r2SCAN run on BiOF (space group Pbcm) finished: total spin moment per formula unit = 0.00 μB
r2SCAN run on KIr2O6 (space group P-31m, trigonal) (remark: the magnetic order is undecided) finished: total magnetization = 0.00 μB per formula unit
PBEsol run on SrNiF4 (space group Cmc21) (remark: not the ground state) finished: total spin moment = 2.00 μB/formula unit
PBE run on Y3FeC (space group Cmcm, orthorhombic) finished: magnetic moment = 0.00 μB/formula unit
PBEsol+SOC run on Mo4GeSn3 (space group P-43m) (remark: another spin order may be lower) finished: magnetic moment = 7.93 μB per formula unit
PBEsol run on Mo2Si (space group I4/mcm, tetragonal) finished: magnetic moment = 0.00 μB per formula unit
rev-vdW-DF2 run on VPt2Se3Te3 (space group P31m, trigonal) (remark: another spin order may be lower) finished: total magnetic moment per formula unit = 1.27 μB
MS-B86bl run on Sc2MnGa (space group P4/mmm, tetragonal) (remark: another spin order may be lower) finished: magnetic moment = 2.89 μB per formula unit
r2SCAN run on Li2PaRuO6 (space group R-3, rhombohedral) finished: total magnetic moment = 0.00 μB per formula unit
r2SCAN run on NaNp2F7 (space group C2/m, monoclinic) finished: net magnetic moment = 0.00 μB per formula unit
r²SCAN+U run on Tl2PaUO6 (space group Fm-3m, cubic) (remark: the magnetic order is undecided) finished: magnetic moment = 0.00 μB/formula unit
r2SCAN run on NaCl-type holmium bismuthide (remark: other calculations of this phase find no net moment) finished: total magnetization = 3.93 μB per formula unit